Calculated properties

HoTmO2(OH)2 (Pm) | DFT (r2SCAN) | hole mass (along a) 0.85 m_e | hole mass (along b) 1.4 m_e | hole mass (normal to the ab plane) 18 m_e
AgYS<sub>2</sub> (R-3m, no. 166) | r2SCAN+rVV10 | hole mass (in the ab plane) 0.71 m_e | hole mass (along c) 0.62 m_e
NdPrS<sub>2</sub>F<sub>2</sub> (P4mm, no. 99) | DFT (r2SCAN) | hole mass (in the ab plane) 0.47 m_e | hole mass (along c) 5.3 m_e
ScTmO<sub>2</sub>Te (P2<sub>1</sub>/m, no. 11) | DFT (r2SCAN) | hole mass (along b) 0.20 m_e | hole mass (at 2° from the normal to the ab plane) 1.5 m_e | hole mass (at 2° from a) 10 m_e
SrAg<sub>2</sub>Cs<sub>2</sub>Br<sub>6</sub> (C2/m, no. 12) | r2SCAN+rVV10 | hole mass (along b) 0.81 m_e | hole mass (at 3° from [10−1]) 1.4 m_e | hole mass (at 23° from the normal to the ab plane) 6.5 m_e
Li2HP3O9 (P1) | DFT (r2SCAN) | hole mass (at 8° from the normal to the ab plane) 13 m_e | hole mass (at 21° from [110]) 30 m_e
Nd<sub>2</sub>OSeF<sub>2</sub> (P6<sub>3</sub>/m, no. 176) | DFT (r2SCAN) | hole mass (in the ab plane) 12 m_e | hole mass (along c) 1.6 m_e
Ag<sub>2</sub>Ba<sub>2</sub>TeSF<sub>2</sub> (P4mm, no. 99) | DFT (r2SCAN) | hole mass (in the ab plane) 0.54 m_e
C<sub>10</sub>H<sub>8</sub>Cl<sub>2</sub>I<sub>2</sub>N<sub>2</sub>Pt (C2/c, no. 15) | r2SCAN+rVV10 | hole mass (along b) 7.4 m_e
K<sub>2</sub>RbGeF<sub>8</sub> (P2/m, no. 10) | DFT (r2SCAN) | hole mass (along a) 44 m_e
ordered Rb<sub>0.2</sub>K<sub>0.8</sub>Br (I4/mmm, no. 139) | r2SCAN+rVV10 | hole mass (in the ab plane) 3.2 m_e | hole mass (along c) 4.9 m_e
Zn<sub>2</sub>MgAs<sub>2</sub> (P-3m1, no. 164) | DFT (r2SCAN) | hole mass (in the ab plane) 0.65 m_e | hole mass (along c) 1.1 m_e